First-principles data

PBEsol, at the ground state's structure run on C4GdN8RbSi (I-4) finished: estimated depth of the Ce³⁺ 5d level below the conduction band edge = 0.88 eV